hcp Pd was studied in PET-OMAD-S (machine-learned potential), where its cell volume V (2 atoms) equals 29.20 Å³ and its volume per atom equals 14.60 Å³.
coloradoite (HgTe) was studied in r²SCAN+D4, where its unit cell volume (8 atoms) equals 280.7 Å³.
Within r²SCAN, MgS$_{4}$SeZn$_{4}$ (R3m, #160) is found to have a cell volume (hexagonal axes) of 623.1 Å³, a number of formula units Z of 3 and a volume per atom of 20.77 Å³.
HLiSe (R$\bar{3}$, #148) was studied in PBE, where its unit cell volume (hexagonal axes) equals 1256 Å³, its number of atoms in the cell equals 54 and its volume per atom equals 23.26 Å³.